Calculated properties

hexagonal N$_3$NbTa$_2$ (P-62m), Cu at infinite dilution
functional: r²SCAN
dissolution energy of copper: 2.54 eV
heat of solution of copper at its solubility limit: 2.54 eV
volume change per Cu solute atom: -1.8 Å³
solution enthalpy difference (at saturation minus from the element): 0.00 eV

orthorhombic Co$_5$GaMn$_6$ (Cmmm)
functional: r²SCAN
atomic volume: 12.3 Å³/atom

monoclinic Li$_3$S$_6$UV$_2$ (C2/m)
functional: r²SCAN
shortest V–S distance: 2.51 Å
shortest Li–S distance: 2.55 Å
shortest U–S distance: 2.65 Å

monoclinic Au$_2$Pd$_4$Ti (C2/m)
functional: r²SCAN
V$_{zz}$ at the Ti nucleus: 0.50 ×10²¹ V/m²
absolute value of eQV_zz/h at the titanium nucleus: 2.97 MHz
highest NQR transition frequency for Ti: 0.636 MHz

La2Co12As7 (P-6)
functional: r²SCAN
mean Bader basin volume V$_{Bader}$ of La: 19.1 Å³
mean Bader basin volume V$_{Bader}$ of Co: 11.7 Å³
mean Bader basin volume V$_{Bader}$ of As: 16.6 Å³

hexagonal iron monogermanide, ε$_{biax}$ = -3% in the (10-10) plane
functional: HISS
D(E) averaged from about 0.2 eV below to about 0.2 eV above E$_F$: 0.243 states/eV per atom
spin polarization ratio near the Fermi energy: 2.49 %
maximum local spin moment: 2.894 Bohr magnetons
measured: unstrained FeGe (hexagonal, P6/mmm): ordered moment 1.7 μB (for Fe, neutron diffraction)

trigonal C$_4$GeHfZr$_2$ (P3m1)
functional: r²SCAN
directional harmonic mean hole mass ⟨1/m$_h$*⟩⁻¹: 1.140 mₑ

cubic AlHfNiRu (F-43m)
functional: PET-OMat-S (machine-learned potential)
remark: without LO-TO splitting
maximum zone-center phonon frequency (no LO-TO splitting): 271 cm⁻¹

trigonal Co$_2$In$_3$La$_9$ (P-3m1)
functional: r²SCAN
ε″ (interband, 0.5 eV): 78
ε″ (interband, 0.75 eV): 44
ε″ (interband, 1 eV): 41
ε″ (interband, 1.25 eV): 28
ε″ (interband, 1.5 eV): 24
ε″ (interband, 2 eV): 20

MoSe2 on MoS2
functional: r²SCAN+rVV10 with HSE06 band edges
E$_c$(MoSe$_2$) - E$_c$(MoS$_2$): 0.336 eV

CdGa4P4S (R3m)
functional: r²SCAN
ε$_∞$: 8.62
ε$_{ion}$: 2.51
index of refraction: 2.94
optical birefringence: 0.004
normal-incidence reflectance below the band gap: 0.242
electronic polarizability: 36.2 Å³ per formula unit

triclinic C$_{20}$H$_{22}$AuF$_6$N$_2$O$_6$Sb (P-1)
functional: r²SCAN+rVV10
conduction-band effective mass: 2.60 mₑ